Calculated properties

Crystal & Space group & Case & Method & Result \\
\hline
SrMgZnGa2 & No. 119 & at a pressure of 3 GPa & PET-OMat-S (machine-learned potential) & lowest optical phonon at the zone centre (negative if imaginary) 90.76 cm⁻¹ \\
SrBi2Sc2O7 & No. 155 & - & DFT-r2SCAN & lowest optical phonon at the zone centre (negative if imaginary) -32.03 cm⁻¹; mean electronic relative permittivity 3.578; long-wavelength refractive index (mean over directions) 1.891; birefringence (extraordinary less ordinary index) -0.136 \\
Ag4Pt2GaSi & P-6m2 & - & PET-OMAD-S (machine-learned potential) & lowest optical phonon at the zone centre (negative if imaginary) 47.83 cm⁻¹ \\
AlB2-type chromium diboride & - & shear strain of +2.25% between the [1-100] and [11-20] directions & DFT-PBEsol & lowest optical phonon at the zone centre (negative if imaginary) 415.5 cm⁻¹ \\
rock-salt titanium(IV) carbide & - & +1.5% uniaxial deformation along [110], cell otherwise fixed & PET-OMat-S (machine-learned potential) & lowest optical phonon at the zone centre (negative if imaginary) 441.9 cm⁻¹ \\
CaAg3Ga2 & No. 65 & - & DFT-PBEsol & lowest optical phonon at the zone centre (negative if imaginary) 48.09 cm⁻¹; electron-phonon coupling constant λ 0.512; electrons' mean free path at 300 K 8.481 nm \\
Li3TaO4 & C2/m & -3% biaxial strain in the (001) plane & DFT-PBEsol & lowest optical phonon at the zone centre (negative if imaginary) 130.1 cm⁻¹; mean lattice thermal conductivity at 300 K 10.76 W/(m K); mean lattice thermal conductivity at 300 K with a single isotope of each element 10.81 W/(m K) \\
Ni5GeSi & No. 123 & - & DFT-HSE06 & lowest optical phonon at the zone centre (negative if imaginary) 135.2 cm⁻¹ \\
V8Pd & No. 139 & at a pressure of 1.5 GPa & DFT-r2SCAN & lowest optical phonon at the zone centre (negative if imaginary) 146.2 cm⁻¹ \\
GeSiC2 & No. 187 & -1% uniaxial deformation along [11-20] & rev-vdW-DF2 & lowest optical phonon at the zone centre (negative if imaginary) 41.69 cm⁻¹ \\
Zn3WN4 & No. 121 & - & DFT-HSE06 & lowest optical phonon at the zone centre (negative if imaginary) 149.6 cm⁻¹ \\
LaIrAs & No. 109 & (100) in-plane biaxial strain of -1% & DFT-r2SCAN & lowest optical phonon at the zone centre (negative if imaginary) 58.09 cm⁻¹ \\
TiMo3 & No. 225 & - & DFT-PBEsol & lowest optical phonon at the zone centre (negative if imaginary) 208.9 cm⁻¹ \\
ZrRuZnIn & No. 216 & - & DFT-PBEsol & lowest optical phonon at the zone centre (negative if imaginary) 113.7 cm⁻¹ \\
HfV2Ga4 & No. 139 & - & PET-OMAD-S (machine-learned potential) & lowest optical phonon at the zone centre (negative if imaginary) 97.46 cm⁻¹ \\
InB2N2P & I-4m2 & - & vdW-DF2 & lowest optical phonon at the zone centre (negative if imaginary) -226.1 cm⁻¹ \\
CsLiGeF6 & P312 & +1.5% biaxial strain in the (0001) plane & DFT-HSE06 & lowest optical phonon at the zone centre (negative if imaginary) 45.13 cm⁻¹ \\
Cd2AsBr & No. 122 & - & DFT-PBEsol & lowest optical phonon at the zone centre (negative if imaginary) 28.82 cm⁻¹ \\
NiAs-type ScTe & P63/mmc & -2% biaxial strain in the (11-20) plane & DFT-r2SCAN & lowest optical phonon at the zone centre (negative if imaginary) 123.0 cm⁻¹ \\
RbMgInCl6 & No. 149 & cell parameters taken from RbMgBiCl6 & DFT-r2SCAN & lowest optical phonon at the zone centre (negative if imaginary) 53.35 cm⁻¹; mean electronic relative permittivity 2.470; long-wavelength refractive index (mean over directions) 1.572; birefringence (extraordinary less ordinary index) -0.088 \\
Sr6SnO8 & No. 225 & - & DFT-PBEsol & lowest optical phonon at the zone centre (negative if imaginary) 71.43 cm⁻¹; mean electronic relative permittivity 3.647; long-wavelength refractive index (mean over directions) 1.910; birefringence (extraordinary less ordinary index) 0.000 \\
InGeSb & P63mc & - & DFT-r2SCAN & lowest optical phonon at the zone centre (negative if imaginary) 44.84 cm⁻¹ \\
Hg2SnSiAs4 & I-42m & - & DFT-r2SCAN & lowest optical phonon at the zone centre (negative if imaginary) 15.98 cm⁻¹ \\
Al4N3P & P-43m & +0.75% biaxial strain in the (001) plane & DFT-r2SCAN & lowest optical phonon at the zone centre (negative if imaginary) 253.2 cm⁻¹; mean lattice thermal conductivity at 300 K 67.42 W/(m K); lattice thermal conductivity across the c axis at 300 K 68.14 W/(m K); lattice thermal conductivity along the c axis at 300 K 65.98 W/(m K); mean lattice thermal conductivity at 300 K with a single isotope of each element 67.43 W/(m K) \\